Simulation summary

* Pd₂Pt₈Rh in C2/m, monoclinic: r²SCAN + spin-orbit coupling magnetocrystalline anisotropy K 1.36 MJ/m³, MAE 1.4 meV per magnetic atom, anisotropy field Ba 11 T, hardness parameter κ 4.07, theoretical maximum energy product 21 kJ/m³, spin magnetization μ₀M 0.32 T